| Formula | Symmetry | Case | Theory | Remark | Surface energy σ [J m-2] |
|---|---|---|---|---|---|
| (101)-oriented Be2SiC2 surface | P-4m2, No. 115 | - | DFT (r2SCAN) | may be polar | 2.21 |
| Al5NAs4 | Cm | (010) surface, 5.8 Å film | DFT (r2SCAN) | - | 0.82 |